Ag1 Al1 Zr2 in P4/mmm, tetragonal; DFT (r2SCAN); shear elastic modulus 39.2 GPa; Young modulus 105 GPa; Poisson's ratio 0.34; density ρ 6.80 g/cc; bulk modulus (K) 109 GPa; universal elastic anisotropy (AU) 2.6
F1 O2 V1 in Pnma, orthorhombic; r²SCAN+rVV10; shear elastic modulus 31.0 GPa; Young modulus 73.0 GPa; Poisson's ratio 0.18; density ρ 3.60 g/cc; bulk modulus (K) 27.5 GPa; universal elastic anisotropy (AU) 2.3
Ni12 Ti1 in I4/mmm, tetragonal; DFT (r2SCAN); shear elastic modulus 76.6 GPa; Young modulus 204 GPa; Poisson's ratio 0.33; density ρ 8.57 g/cc; bulk modulus (K) 205 GPa; universal elastic anisotropy (AU) 0.28
Al3 C3 Er1 in P6_3/mmc, hexagonal; DFT (r2SCAN); shear elastic modulus 151 GPa; Young modulus 350 GPa; Poisson's ratio 0.16; density ρ 5.48 g/cc; bulk modulus (K) 171 GPa; universal elastic anisotropy (AU) 0.02